First-principles data

Calculations on tetragonal Sr5BiNi2O10 [I4/mmm] with DFT (r2SCAN) yield a mean combined spin moment of each Ni atom and the polarization it induces of 0.50 μB.
Calculations on monoclinic Bi2CuPdO6 [P21/c] with r2SCAN+U yield a mean combined spin moment of each Cu atom and the polarization it induces of 1 μB.
With DFT (r2SCAN), we obtain for LiCoAs [P4/nmm] (remark: The state that began with all its spins parallel has moments of quite other sizes, and lies 9.1 meV per spin above this order in r2SCAN, which is far less than in the model. So its spins don't follow the model, and none of these values can be relied on) a mean combined spin moment of each Co atom and the polarization it induces of 0.86 μB.
With r2SCAN+rVV10, we obtain for triclinic CsCrP2O2Se5 [P1] a mean combined spin moment of each Cr atom and the polarization it induces of 3 μB.
Calculations on ScFeP [P-62m] with DFT (r2SCAN) yield a mean combined spin moment of each Fe atom and the polarization it induces of 1.39 μB.
With DFT (r2SCAN), we obtain for tetragonal YMnAl5 [P4/mmm] (remark: With all its spins parallel, the crystal lies 35 meV per spin above this order in r2SCAN, which is far less than in the model. So its spins don't follow the model, and none of these values can be relied on) a mean combined spin moment of each Mn atom and the polarization it induces of 2.42 μB.
With DFT (r2SCAN), we obtain for C14 W2Ni3Si a mean combined spin moment of each Ni atom and the polarization it induces of 0.51 μB.
Calculations on monoclinic LiHgPd2F8 [C2/m] with DFT (r2SCAN) yield a mean combined spin moment of each Pd atom and the polarization it induces of 0.50 μB.
Calculations on WCrB2 [Amm2] with DFT (r2SCAN) (remark: With all its spins parallel, the crystal lies 65 meV per spin above this order in r2SCAN, which is far more than in the model. So its spins don't follow the model, and none of these values can be relied on) yield a mean combined spin moment of each Cr atom and the polarization it induces of 1.46 μB.
With r2SCAN+U, we obtain for tetragonal Rb2MnF5 [P4/mmm] a mean combined spin moment of each Mn atom and the polarization it induces of 4 μB.
With r2SCAN+U, we obtain for triclinic CaVF6 [P-1] a mean combined spin moment of each V atom and the polarization it induces of 1 μB.
With r2SCAN+U, we obtain for monoclinic MnGeF6 [P21/c] a mean combined spin moment of each Mn atom and the polarization it induces of 5 μB.